First-principles data

[DFT-HSE06] Li3Co3(PO4)4 (P1): sizes of the largest moments within atomic spheres (Co) = 3.14 μB, sizes of the largest moments within atomic spheres (O) = 0.11 μB